DFT results

Within the study of a defect in DD-RSH-CAM (with r2SCAN+rVV10's lattice and size correction), interstitial Ga in PbGe2I6 in R-3m is found to have a defect's donor level by DD-RSH-CAM, below the conduction-band bottom of 0.63 eV, a defect's acceptor level by DD-RSH-CAM, above the valence-band top of 2.16 eV and a defect's deepest level by DD-RSH-CAM, from the nearer band edge of 1.03 eV.
Within the study of a defect in DD-RSH-CAM (with r2SCAN+rVV10's lattice and size correction), Ni_Mg in Mg3Se2S in Cc, #9 is found to have a defect's donor level by DD-RSH-CAM, below the conduction-band bottom of 4.48 eV, a defect's acceptor level by DD-RSH-CAM, above the valence-band top of 4.60 eV and a defect's deepest level by DD-RSH-CAM, from the nearer band edge of 0.33 eV.